First-principles data

According to DFT (r²SCAN+U), spinel CoFe2O4 (space group Fd-3m) (start: r²SCAN+U) has a band gap of the r2SCAN+U starting point for G0W0 of 0.83 eV.